compound; space group; functional; remark; result
CoRhNiAl3; P4mm; GGA-PBEsol; -; unit cell volume (6 atoms) 72.51 Å³
CaY4As4; I4/mmm; r2SCAN meta-GGA; -; "unit cell volume (18 atoms) 489.1 Å³; volume per atom 27.17 Å³"
Sn3S3Se2Te; R3; PET-OMAD-S+D3(BJ) (machine-learned potential); doubtful: it relaxed to a cell whose proportions differ from the given one's by over 8%; unit cell volume (hexagonal axes, 27 atoms) 620.4 Å³
MgHgPb2As3P; P1; HSE06 hybrid DFT; -; "unit cell volume 230.0 Å³; number of atoms in the cell 8; volume per atom 28.75 Å³"
Ti5Sn3O; P6_3/mcm; r2SCAN meta-GGA; -; "unit cell volume 299.7 Å³; number of atoms in the cell 18"
Sr2ScAg3Sb4; P-4m2; r2SCAN+rVV10; -; "unit cell volume 266.6 Å³; number of formula units Z 1"
CrFeAs2; Pnnm; r2SCAN meta-GGA; -; "unit cell volume 128.5 Å³; number of atoms in the cell 8"
Ti2TaC2; C2/c; r2SCAN meta-GGA; -; "unit cell volume 249.2 Å³; number of atoms in the cell 20"
Hf2TiNbN4; P2/m; HSE03; -; "unit cell volume 86.41 Å³; number of formula units Z 1"
Sr2ZrTiO6; I4/m; rigid-ion Morse (force field); -; "unit cell volume 262.0 Å³; number of formula units Z 2"
Ni2CuAl; Pmmm; optPBE-vdW; -; "unit cell volume 47.20 Å³; number of atoms in the cell 4"
Hg2STe; Pmc2_1; Stillinger-Weber (force field); -; "unit cell volume 232.6 Å³; number of atoms in the cell 8"